Formula; Space group; System; Theory; Result
Y4C7; P21/c, no. 14; -; HSE06 with spin–orbit coupling; "Seebeck coefficient S of the undoped material at 300 K -140 μV K⁻¹; Seebeck coefficient S of the undoped material at 600 K -72 μV K⁻¹; Seebeck coefficient S of the undoped material at 900 K -60 μV K⁻¹"
CsRbAu2O4; Amm2; at 1 GPa; r²SCAN; frequency of the lowest Γ-point optical mode (negative values denote imaginary frequencies) 55.37 cm^-1
Zn3SeS2; Cc, no. 9; -; an optimally tuned hybrid (PBE-based); "tuned amount of Fock exchange in the short range 34.9 %; position variance ⟨r²⟩ − ⟨r⟩² of the tuning Wannier function 2.97 Å²"
In2LaBa; P4/mmm, no. 123; -; r²SCAN; "Ba 5p electron count per atom (filled states) 5.9; barycentre of the filled part of the Ba 5p band referenced to the Fermi energy -14.23 eV; La 5d electron count per atom (filled states) 2.2; barycentre of the filled part of the La 5d band referenced to the Fermi energy -1.89 eV; La 4f electron count per atom (filled states) 0.1; barycentre of the filled part of the La 4f band referenced to the Fermi energy -1.00 eV"
VMgSi2O6; C2/c, no. 15; -; r²SCAN+U; "hull distance 21 meV/atom; ρ 3.41 g/cm3"
TlCaP3O9; P-6c2; -; r²SCAN; "second-order elastic constant C11 75.5 GPa; second-order elastic constant C12 34.7 GPa; second-order elastic constant C13 39.9 GPa; second-order elastic constant C33 76.9 GPa; second-order elastic constant C44 19.7 GPa"
Ta3NbMn2; P4/mmm; -; r²SCAN; "nearest-neighbour Ta–Mn distance 2.66 Å; nearest-neighbour Ta–Nb distance 2.85 Å"
NH4At; Imm2; -; PBEsol+D3; effective mass of electrons 0.25 m₀